{"formula": "Hf2Ni/GaN(0001) stack", "xc": "r2SCAN with HSE06 band edges", "remark": "this method failed its lab check", "n-type Schottky barrier height [eV]": 0.67, "p-type Schottky barrier height [eV]": 2.48}
{"formula": "FeNi14Ru", "sg": "Amm2", "xc": "DFT (r2SCAN)", "smallest nickel–nickel separation d_min [Å]": 2.46, "nearest-neighbour Fe–Ni distance [Å]": 2.47, "nearest-neighbour Fe–Ru distance [Å]": 2.49}
{"formula": "Sr4AgIn", "sg": "P21/m", "xc": "DFT (r2SCAN)", "silver electric field gradient (Vzz) [×10²¹ V/m²]": 4.32, "asymmetry parameter η of the Ag EFG tensor": 0.70, "indium electric field gradient (Vzz) [×10²¹ V/m²]": -4.55, "asymmetry parameter η of the In EFG tensor": 0.10, "abs(CQ) for In [MHz]": 84.9, "highest pure quadrupole resonance frequency of indium [MHz]": 14.1}
{"formula": "Tl6PbBr8", "sg": "R-3", "xc": "r2SCAN+rVV10", "ab-plane hole mass [mₑ]": 1.4, "effective mass of holes in the c direction [mₑ]": 1.8}
{"formula": "Cs2Li3I5", "sg": "C2/m", "xc": "r2SCAN and r2SCAN+rVV10", "highest longitudinal-optic (LO) polar mode frequency [1/cm]": 334}
{"formula": "La12InSn3", "sg": "P4/mmm", "case": "As_Sn defect (site 1 of 2), 1 of 6 replaced", "xc": "vdW-DF2", "average DOS within approximately ±0.4 eV of the Fermi level [states/eV per atom]": 1.284}
{"formula": "Ca2Mg2Cu", "sg": "Cmc21", "xc": "DFT (r2SCAN)", "nearest-neighbour Mg–Cu distance [Å]": 2.78, "nearest-neighbour Ca–Cu distance [Å]": 3.02}
{"formula": "hexagonal yttrium disilicide", "case": "dilute W dopant", "xc": "DFT (r2SCAN)", "remark": "it replaces Si; with a chemical potential of 0.0 eV for the replaced atom", "solution energy relative to the elemental solute [eV]": 0.82}
{"formula": "tellurite (tellurium(IV) oxide)", "case": "calculated at 300 K", "xc": "r2SCAN+rVV10", "v_median of heat carriers along the axis of smallest κ [km s⁻¹]": 1.2, "median phonon lifetime (heat-carrying modes, minimum-κ direction) [ps]": 19}
{"formula": "BaAgAuSiTe4", "sg": "C2", "case": "mobile electrons", "xc": "HSE06 + SOC", "Seebeck coefficient (1e+18 cm⁻³ doping, 600 K) [uV/K]": -348, "Seebeck coefficient (1e+19 cm⁻³ doping, 600 K) [uV/K]": -306, "Seebeck coefficient (1e+20 cm⁻³ doping, 600 K) [uV/K]": -120}
{"formula": "GaAl3P4", "sg": "P-43m", "case": "Mn_Al defect", "xc": "r2SCAN, against HSE06's band edges", "position of the defect's donor level below E_CBM [eV]": 1.85, "acceptor level position above Ev [eV]": 0.83, "deepest defect level measured from the nearest band edge [eV]": 0.83}
{"formula": "SrYCuSe3", "sg": "Pnma", "xc": "DFT (r2SCAN)", "effective electron mass in the b direction [mₑ]": 0.35, "electron effective mass along the c axis [mₑ]": 0.96, "effective electron mass in the a direction [mₑ]": 1.0}
{"formula": "Ca2Pt4InSi3", "sg": "P-4m2", "xc": "DFT (r2SCAN)", "C11 [GPa]": 170, "C12 [GPa]": 80.9, "C13 [GPa]": 120, "C33 [GPa]": 196, "C44 [GPa]": 44.6, "C66 [GPa]": 12.2}
{"formula": "Mn2Co2Pd2GaAl", "sg": "P-4m2", "xc": "DFT (r2SCAN)", "site-projected magnetic moment of Co [Bohr magnetons]": 1.46, "site-projected magnetic moment of Pd [Bohr magnetons]": 0.24, "site-projected magnetic moment of Ga [Bohr magnetons]": -0.08, "site-projected magnetic moment of Al [Bohr magnetons]": -0.09}
{"formula": "Rb2TlKH4", "sg": "Cmmm", "case": "same cell size and shape as CsRb2KH4", "xc": "hybrid DFT (HSE06)", "calculated smallest direct gap [eV]": 2.999}
{"formula": "Zr2CoPtCu2Sn2", "sg": "P-4m2", "xc": "DFT (r2SCAN)", "crystal density [g/cm^3]": 10.08, "average nearest-neighbor distance [Å]": 2.755, "cell parameter a [Å]": 4.493, "c lattice constant [Å]": 6.536, "average distance from the Sn site to its 14 nearest neighbors [Å]": 2.962}
{"formula": "ScAsO4 (scandium orthoarsenate)", "sg": "Cmcm", "case": "calculated at 600 K", "xc": "DFT (r2SCAN)", "ω at 50% κph accumulation [1/cm]": 81, "ω at 90% κph accumulation [1/cm]": 275}
{"formula": "Fm-3m Cu(110) on R3m RbIO3(11-20)", "xc": "r2SCAN+rVV10", "remark": "this method failed a lab check: work of separation", "ideal work of separation [J/m^2]": 0.80}
{"formula": "Hf3Pd4As4", "sg": "Immm", "xc": "DFT (r2SCAN)", "atomic volume [Å^3/atom]": 17.2}
{"formula": "RhAgNiAl5", "sg": "P3m1", "xc": "MS-PBEl", "average DOS within approximately ±0.2 eV of the Fermi level [states/eV per atom]": 0.234}
{"formula": "CaZrGeO5", "sg": "P-1", "case": "Li_Ca defect", "xc": "DD-RSH-CAM", "(0/−) charge transition level above the VBM [eV]": 2.69, "(0/−) charge transition level below the CBM [eV]": 4.63}
{"formula": "Sr3Cu3Zn2", "sg": "Cmcm", "xc": "DFT (r2SCAN)", "Sr 4d partial density of states at the Fermi level per eV per Sr atom": 0.66, "Cu 3d partial density of states at the Fermi level per eV per Cu atom": 0.061, "Zn 3d partial density of states at the Fermi level per eV per Zn atom": 0.006}
{"formula": "Co6Zn5Ge", "sg": "P2/m", "xc": "DFT (r2SCAN)", "plasma frequency [eV]": 5.38, "root-mean-square Fermi velocity [×10⁵ m/s]": 6.76, "resistivity–mean free path product (ρλ) [×10⁻¹⁶ Ω m²]": 12.6, "lowest Drude plasma frequency [eV]": 4.90, "ħω_p (max) [eV]": 5.91, "resistivity–mean free path product along the best axis [×10⁻¹⁶ Ω m²]": 11.2}
{"formula": "Ga2AlBi3", "sg": "Pmm2", "xc": "DFT (LDA)", "calculated electronic band gap [eV]": 0.00}